Simulation summary

Compound  Functional  Remark  Result
amorphous Ge50Sb15Sn5Te30  r2SCAN+rVV10  a learned potential made the glass; this method failed its lab check; its conductivities tend to be low  Allen-Feldman thermal conductivity at 600 K 0.185 W/m·K
amorphous B₁₅.₈Al₁₅.₄Si₇.₃O₆₁.₅  r2SCAN+rVV10  a learned potential made the glass; this method failed its lab check; its conductivities tend to be low  Allen-Feldman thermal conductivity at 100 K 0.405 W/m·K; Allen-Feldman thermal conductivity at 150 K 0.582 W/m·K; Allen-Feldman thermal conductivity at 200 K 0.711 W/m·K; Allen-Feldman thermal conductivity at 250 K 0.806 W/m·K; Allen-Feldman thermal conductivity at 400 K 0.976 W/m·K; Allen-Feldman thermal conductivity at 500 K 1.04 W/m·K
glassy Si-Sr-O-N (cation ratio Si:Sr = 70:30, N/(N+O) = 0.67)  r2SCAN+rVV10  a learned potential made the glass; this method failed its lab check; its conductivities tend to be low  Allen-Feldman thermal conductivity at 100 K 0.347 W/m·K; Allen-Feldman thermal conductivity at 150 K 0.495 W/m·K; Allen-Feldman thermal conductivity at 200 K 0.604 W/m·K; Allen-Feldman thermal conductivity at 250 K 0.684 W/m·K; Allen-Feldman thermal conductivity at 400 K 0.828 W/m·K; Allen-Feldman thermal conductivity at 500 K 0.878 W/m·K
amorphous Zn₂₇.₃Ga₁₈.₂O₅₄.₅  r2SCAN+rVV10  a learned potential made the glass; this method failed its lab check; its conductivities tend to be low  Allen-Feldman thermal conductivity at 100 K 0.467 W/m·K; Allen-Feldman thermal conductivity at 150 K 0.596 W/m·K; Allen-Feldman thermal conductivity at 200 K 0.679 W/m·K; Allen-Feldman thermal conductivity at 250 K 0.735 W/m·K; Allen-Feldman thermal conductivity at 400 K 0.821 W/m·K; Allen-Feldman thermal conductivity at 500 K 0.846 W/m·K
amorphous antimony-tellurium (17 at.% Sb and 83 at.% Te)  r2SCAN+rVV10  a learned potential made the glass; this method failed its lab check; its conductivities tend to be low  Allen-Feldman thermal conductivity at 100 K 0.144 W/m·K; Allen-Feldman thermal conductivity at 150 K 0.149 W/m·K; Allen-Feldman thermal conductivity at 200 K 0.151 W/m·K; Allen-Feldman thermal conductivity at 250 K 0.152 W/m·K; Allen-Feldman thermal conductivity at 400 K 0.153 W/m·K; Allen-Feldman thermal conductivity at 500 K 0.154 W/m·K
amorphous indium-gallium-tellurium (8 at.% In, 5 at.% Ga and 87 at.% Te)  r2SCAN+rVV10  a learned potential made the glass; this method failed its lab check; its conductivities tend to be low  Allen-Feldman thermal conductivity at 600 K 0.133 W/m·K
amorphous germanium-antimony-tellurium (19 at.% Ge, 49 at.% Sb and 32 at.% Te)  r2SCAN+rVV10  a learned potential made the glass; this method failed its lab check; its conductivities tend to be low  Allen-Feldman thermal conductivity at 100 K 0.154 W/m·K; Allen-Feldman thermal conductivity at 150 K 0.161 W/m·K; Allen-Feldman thermal conductivity at 200 K 0.163 W/m·K; Allen-Feldman thermal conductivity at 250 K 0.164 W/m·K; Allen-Feldman thermal conductivity at 400 K 0.165 W/m·K; Allen-Feldman thermal conductivity at 500 K 0.166 W/m·K
amorphous Ge8S83Te9  r2SCAN+rVV10  a learned potential made the glass; this method failed its lab check; its conductivities tend to be low  Allen-Feldman thermal conductivity at 100 K 0.136 W/m·K; Allen-Feldman thermal conductivity at 150 K 0.146 W/m·K; Allen-Feldman thermal conductivity at 200 K 0.150 W/m·K; Allen-Feldman thermal conductivity at 250 K 0.152 W/m·K; Allen-Feldman thermal conductivity at 400 K 0.154 W/m·K; Allen-Feldman thermal conductivity at 500 K 0.155 W/m·K
amorphous gallium-arsenic-tellurium-selenium (12 at.% Ga, 33 at.% As, 24 at.% Te and 31 at.% Se)  r2SCAN+rVV10  a learned potential made the glass; this method failed its lab check; its conductivities tend to be low  Allen-Feldman thermal conductivity at 100 K 0.133 W/m·K; Allen-Feldman thermal conductivity at 150 K 0.140 W/m·K; Allen-Feldman thermal conductivity at 200 K 0.143 W/m·K; Allen-Feldman thermal conductivity at 250 K 0.144 W/m·K; Allen-Feldman thermal conductivity at 400 K 0.146 W/m·K; Allen-Feldman thermal conductivity at 500 K 0.146 W/m·K
amorphous Hf₁₂.₃Al₁₀.₉Si₉.₁Zr₂.₈O₆₄.₉  r2SCAN+rVV10  a learned potential made the glass; this method failed its lab check; its conductivities tend to be low  Allen-Feldman thermal conductivity at 600 K 0.929 W/m·K
amorphous Ta₁₆.₆Si₆.₆Al₄.₁Ti₄.₁O₆₈.₈  r2SCAN+rVV10  a learned potential made the glass; this method failed its lab check; its conductivities tend to be low  Allen-Feldman thermal conductivity at 600 K 0.833 W/m·K
amorphous Ge17Sn14Se69  r2SCAN+rVV10  a learned potential made the glass; this method failed its lab check; its conductivities tend to be low  Allen-Feldman thermal conductivity at 100 K 0.125 W/m·K; Allen-Feldman thermal conductivity at 150 K 0.132 W/m·K; Allen-Feldman thermal conductivity at 200 K 0.136 W/m·K; Allen-Feldman thermal conductivity at 250 K 0.137 W/m·K; Allen-Feldman thermal conductivity at 400 K 0.139 W/m·K; Allen-Feldman thermal conductivity at 500 K 0.139 W/m·K